Simulation summary

r2SCAN predicts that hexagonal Zr₄InC₂Bi in P6̄m2 has a plasma frequency of 4.11 eV, a √⟨v_F²⟩ of 6.61 ×10⁵ m/s, a product of resistivity and mean free path of 19.5 ×10⁻¹⁶ Ω m², a lowest plasma frequency ωp of 1.72 eV, a maximum plasma frequency of 4.89 eV and a ρλ product along the best axis of 14.0 ×10⁻¹⁶ Ω m². phonons at Γ and the response to a field (r2SCAN) gives cubic K₂PbUO₆ in Fm3̄m (temperature: 900, bands: hse06, carriers: electrons, doping: 19) an εs (AMSET input) of 16.3 and an effective polar optical phonon energy of 57 meV. r2SCAN predicts that TiV4Mo5 in P4/mmm has an absorption cross section per unit volume of a small sphere in water from 400 to 700 nm of 10 μm²/μm³ and an absorption cross section per unit volume of a small sphere in water from 700 to 1350 nm of 4.1 μm²/μm³. DD-RSH-CAM predicts that alpha-anhydrous magnesium sulfate has a computed bandgap difference (lowest direct − fundamental, DD-RSH-CAM) of 0.10 eV. HSE06 predicts that tetragonal MnGe₄Se₅ in I4 (remark: not the ground state) has a magnetic moment per atom of 0.50 μ_B/atom. PBEsol gives NiTeO in P4/nmm a N(E) within ~0.4 eV of EF of 0.738 states/eV per atom. PBEsol predicts that rhombohedral Ti₃VTe₆ in R3̄ has a N(E) within ~0.4 eV of EF of 0.718 states/eV per atom, a spin polarisation near the Fermi level of 12.36 % and a largest local magnetic moment (spin contribution) of 1.690 Bohr magnetons. r2SCAN+U gives tetragonal Li₅NiOF₅ in P4/mmm a formation enthalpy of -2.82 eV atom⁻¹. r2SCANh predicts that Y11MnGa20O48 in C2 (remark: the magnetic order is undecided) has a magnetic moment per atom of 0.05 μ_B/atom. r2SCAN gives monoclinic La₈PtGa₂ in C2/m a width of the hyperbolic frequency range of 0.00 eV and an absorptive part ε2 of the interband dielectric function averaged from 800 to 2500 nm of 51. r2SCAN+rVV10 gives WMo3Te2S6 in P-6m2 (at 600 K) a frequency at which the normalised accumulated lattice thermal conductivity for 100 nm crystallites reaches 50% of 108 1/cm and a frequency at which the normalised accumulated lattice thermal conductivity for 100 nm crystallites reaches 90% of 159 1/cm. r2SCAN predicts that rhombohedral La₄PdAgAu₂ in R3̄m has a Bader volume averaged over La sites of 23.1 Å³, a Bader volume averaged over Pd sites of 28.8 Å³, a Bader volume averaged over Ag sites of 27.8 Å³ and a Bader volume averaged over Au sites of 31.4 Å³.